Simulation summary

According to TPSS, HfTa3C4 [Pm-3m] (remark: doubtful: it includes the strain energy of another functional's geometry) has a ΔH_mix relative to TaC (Fm-3m) and HfC (Fm-3m) of -22.17 meV atom⁻¹.